According to r²SCAN, orthorhombic intermetallic V2WIr5 (space group Pbam, orthorhombic) has an intensity reflection coefficient at 450 nm of 63 %, an intensity reflection coefficient at 550 nm of 63 %, an intensity reflection coefficient at 633 nm of 65 % and an intensity reflection coefficient at 650 nm of 65 %.
According to SCAN0, As substituting for O (site 2 of 3) in ZnSO4 (space group Pnma) (6.25% As) has a computed energy of the lowest unoccupied state relative to the highest occupied state of 3.139 eV, a total spin moment per cell of 1 Bohr magnetons and a max. atomic spin moment m_s of 0.430 Bohr magnetons.
According to r²SCAN, monoclinic sodium cadmium iridium oxide (Na3Cd2IrO6) (space group C2/m, monoclinic) has a Néel transition temperature of 174 K, a MFA critical temperature T_c of 268 K, a Curie-Weiss temperature θ_CW of 226 K, a bandwidth of spin-wave excitations of 124 meV, a maximum spin wave speed c_max of 13 km/s and a minimum magnon velocity v_min of 4.4 km/s.
According to PET-MAD-S 1.6 (machine-learned potential), LiAg2BiSe4 (space group I-4) has a formation enthalpy of -0.33 eV per atom.
At the r²SCAN level, a (010)-oriented surface of monoclinic calcium thorium niobium oxide (CaThNb2O8) (space group C2, monoclinic) (remark: may be polar) shows a γ_surf of 0.98 J m-2.
According to r²SCAN, Ti2N2O (space group I4/mmm) has a volume of 14.1 Å³/atom.
At the r2SCAN+rVV10 with HSE06 band edges level, a vacant Hf site in CdI2-type hafnium disulfide (under the most favorable growth conditions for the defect) shows an E_form (E_F at midgap) of 3.36 eV.
According to r²SCAN, trigonal Rh9Y3GeB2 (space group P-3m1, trigonal) has an electronic DOS at the Fermi energy of 0.55 per eV per atom.
According to r²SCAN, SrSiTeO6 (space group P-31c) has a number of 2p electrons per oxygen atom in filled states of 5.1 and a mean energy of the filled oxygen 2p states measured from the valence band edge of -2.04 eV.
At the r2SCAN shifted to the HSE06 gap level, K2Dy4Cu4Se9 (space group C2/m) shows a refractive index for 589 nm light polarised at an angle of 18° to the a-axis of 2.80, a refractive index along the b axis at 589 nm of 2.86 and a n (λ = 589 nm, E at 38° to c) of 2.99.
At the r2SCAN+rVV10 with HSE06 band edges level, Pm-3m Ca3SnO(110) on Pm-3m LaAlO3(110) shows a valence band offset (Ca3SnO relative to LaAlO3) of 5.17 eV and a conduction band offset (Ca3SnO relative to LaAlO3) of 0.547 eV.
According to LDA, hexagonal lanthanum palladium nickel antimonide (La2PdNiSb2) (space group P-6m2, hexagonal) has a density of states N(E) averaged over approximately E_F ± 0.2 eV of 0.571 states/eV per atom.
At the r2SCAN+rVV10 level, monoclinic strontium lead iodide (Sr4PbI4) (space group C2/m, monoclinic) (temperature: 300 K) shows a lattice thermal conductivity of 0.98 W/mK, a phonon thermal conductivity of the isotopically pure crystal of 0.98 W/mK, a phonon thermal conductivity κ_ph in grains of size 100 nm of 0.73 W/mK, a lattice thermal diffusivity (D_lat) of 1.0 mm²/s, a volumetric specific heat at constant volume of 0.96 MJ/(m³ K) and an anharmonic linewidth/frequency (heat-capacity-weighted, %) of 3.1.
At the r²SCAN level, hexagonal platinum chromium oxide (Pt3CrO8) (space group P63mc, hexagonal) (temperature: 300 K) shows a lattice thermal conductivity of 38 W/mK, a phonon thermal conductivity of the isotopically pure crystal of 38 W/mK, a phonon thermal conductivity κ_ph in grains of size 100 nm of 14 W/mK, a lattice thermal diffusivity (D_lat) of 15 mm²/s, a volumetric specific heat at constant volume of 2.57 MJ/(m³ K) and an anharmonic linewidth/frequency (heat-capacity-weighted, %) of 0.46.
According to HSE06, monoclinic Ba2OAtF (space group C2/m, monoclinic) has a computed E_g (direct) of 4.15 eV, a computed E_g^SOC of 3.44 eV and a computed smallest same-k valence-to-conduction gap with SOC of 3.45 eV.
According to r²SCAN, tetragonal CuAg2AsS4 (space group I-4, tetragonal) (remark: without LO-TO splitting) has a maximum zone-center phonon frequency (no LO-TO splitting) of 350 1/cm.
According to r2SCAN+rVV10 shifted to the HSE06 gap, claudetite II (arsenic trioxide) has a refractive index extrapolated to infinite wavelength of 1.92, a clamped-ion dielectric permittivity ε(∞) of 3.69, an index of refraction at 589 nm of 1.97, a birefringence in the long-wavelength limit of 0.113, a birefringence at 589 nm of 0.128 and an Abbe's number of 29. In experiments on it, the refractive index is 1.92 (claudetite, at 589 nm, anisotropic crystal) and the size of the birefringence is 0.14 (claudetite, greatest minus least index).
According to r2SCAN+rVV10, cubic CdF2(110) with a Heusler Co2FeSi(110) overlayer, lattice match 2 has a shortest film–substrate distance of 1.98 angstrom and a dipole potential step across the interface of 0.367 eV.
According to r²SCAN, tetragonal intermetallic La3Mg (space group I4/mmm, tetragonal) has an ε_1 at 633 nm of -17 and an imaginary dielectric function ε_2(633 nm) of 22.
At the r2SCAN+SOC level, electrons in the conduction band of orthorhombic barium silver tin sulfide (BaAg2SnS4) (space group I222, orthorhombic) (remark: The undoped crystal's own electrons and holes change the coefficient by 10 μV/K or more up to 10¹⁸ per cm³ at 900 K, and the second set's often at heavier doping and lower temperature too. Those values hang on the gap, and on giving electrons and holes the same relaxation time. r2SCAN usually makes a gap too narrow. HSE06 gives these bands a gap of 1.38 eV) shows a Seebeck coefficient α for a doping density of 1e+18/cm³ at 300 K of -351 μV/K, a Seebeck coefficient α for a doping density of 1e+19/cm³ at 300 K of -167 μV/K and a Seebeck coefficient α for a doping density of 1e+20/cm³ at 300 K of -48 μV/K.
At the GGA-PBEsol level, monoclinic intermetallic La3Ru2Cu4 (space group C2/m, monoclinic) (remark: without LO-TO splitting) shows a maximum zone-center phonon frequency (no LO-TO splitting) of 230 1/cm.
At the r2SCAN+rVV10 level, tetragonal AlInAs2(100) [zincblende (110)] with a cubic Nb3Ge(110) overlayer shows a shortest film–substrate distance of 2.57 angstrom and a dipole potential step across the interface of -1.13 eV.
At the B3LYP level, diamond (carbon) (remark: of the electrons alone, at long wavelengths) shows a refractive index of 2.35 and a birefringence magnitude of 0.000. As measured, C (Fd-3m) has a refractive index of 2.38 (diamond, average index). As measured, C (graphite, P63/mmc) has a size of the birefringence of 0.5 (single crystal).
According to r2SCAN+rVV10, orthorhombic silver cadmium aluminum sulfide (AgCd2AlS4) (space group Cmmm, orthorhombic) has a volume of 18.7 Å³/atom.
According to r²SCAN, orthorhombic zirconium zinc nitride (Zr2ZnN) (space group Cmcm, orthorhombic) has a formation enthalpy of -1.15 eV per atom.
According to r²SCAN, orthorhombic intermetallic HfAu3 (space group Pmmn, orthorhombic) has a formation enthalpy of -0.51 eV per atom.
According to HSE06, K2Pb3MnO8 (space group R3m) has a largest local moment of 4.20 Bohr magnetons, a μ_0M_s of 0.00 T and a FM stabilisation energy against the most favourable competing order of -2 meV per magnetic atom.
At the r²SCAN level, rhombohedral intermetallic La2MnIr3 (space group R-3m, rhombohedral) shows a number of 5d electrons per iridium atom in filled states of 8.0 and an occupied Ir 5d band centre relative to E_F of -2.67 eV.
According to HSE06+SOC, CdSe/Cd0.3125Mg0.6875S0.9375Se0.0625 on Zn0.375Cd0.625Se(110) has a conduction band offset (Cd0.3125Mg0.6875S0.9375Se0.0625 relative to CdSe) of 0.705 eV, a valence band offset (CdSe relative to Cd0.3125Mg0.6875S0.9375Se0.0625) of 0.940 eV, a computed energy gap of CdSe of 1.33 eV and a computed energy gap of Cd0.3125Mg0.6875S0.9375Se0.0625 of 2.97 eV.
According to r2SCAN+rVV10, monoclinic Cs2GeSe2S (space group C2/m, monoclinic) has an elastic tensor component C11 of 27.3 GPa, an elastic tensor component C12 of 3.4 GPa, an elastic tensor component C13 of 11.8 GPa, an elastic tensor component C22 of 38.8 GPa, an elastic tensor component C23 of 6.2 GPa and an elastic tensor component C33 of 36.8 GPa.
According to r²SCAN, tetragonal intermetallic Mn4FeRh5 (space group P4/mmm, tetragonal) has an elastic tensor component C11 of 293 GPa, an elastic tensor component C12 of 143 GPa, an elastic tensor component C13 of 139 GPa, an elastic tensor component C33 of 283 GPa, an elastic tensor component C44 of 108 GPa and an elastic tensor component C66 of 104 GPa.
At the r2SCAN+rVV10 level, triclinic C17H16ClN3O2 (space group P-1, triclinic) shows an energy above the ground-state hull of 251 meV per atom, an atomization energy per atom of 4.98 eV per atom and a calculated density of 1.48 g/cm³.